{"compound": "In3Ti7", "space_group": "C2/m", "method": "r2SCAN", "calculated energy band gap [eV]": 0.0}
{"compound": "Cu2Sr3O4", "space_group": "C2/m", "method": "r2SCAN", "density ρ [g cm⁻³]": 4.97, "energy above the lowest-energy combination of other phases [meV atom⁻¹]": 116, "cohesive energy [eV/atom]": 4.82}
{"compound": "TcHF6", "space_group": "P-1", "method": "r2SCAN+rVV10 shifted to the HSE06 gap", "refractive index in the long-wavelength limit": 1.70, "ε_∞": 2.91, "refractive index at 589 nm": 1.76, "double refraction at long wavelengths": 0.243, "birefringence at 589 nm": 0.285, "direct-transition absorption onset at α = 1 × 10⁴ cm⁻¹ [eV]": 2.57}
{"compound": "Al4SrO7(001) surface", "space_group": "C2/c", "method": "r2SCAN+rVV10", "surface energy [J/m^2]": 1.6}
{"compound": "Mg2BaP2", "space_group": "Fddd", "method": "LC-ωPBE", "calculated lowest direct bandgap [eV]": 5.884}
{"compound": "Sc8Ge3PSe4", "space_group": "R-3m", "method": "r2SCAN", "mean imaginary part of the interband dielectric function from 800 to 2500 nm": 9.3}
{"compound": "IrCs2Cl4Br2", "space_group": "I4/mmm", "method": "r2SCAN", "ΔE_f [eV/atom]": -1.4}
{"compound": "alpha-quartz GeO2", "system": "H–vacancy complex (H(i)–Va(O))", "method": "HSE06", "total magnetization for charge state q = +1 [μ_B]": 0, "total magnetization for charge state q = -1 [μ_B]": 0}